Crystal, Symmetry, Theory, Result
Rb2K3NaI6, C2/m, r²SCAN+rVV10, size of the Na NMR quadrupolar coupling C_Q 0.228 MHz; highest-frequency Na NQR line 0.116 MHz
orthorhombic ThBrF3, Pnma, r2SCAN meta-GGA, size of the Br NMR quadrupolar coupling C_Q 107 MHz; highest-frequency Br NQR line 53.8 MHz
trigonal TlInHfBr6, P-31c, r²SCAN+rVV10, size of the Br NMR quadrupolar coupling C_Q 104 MHz; highest-frequency Br NQR line 57.0 MHz
hexagonal NiAlAm3S7, P63, r2SCAN meta-GGA, size of the Al NMR quadrupolar coupling C_Q 0.840 MHz; highest-frequency Al NQR line 0.252 MHz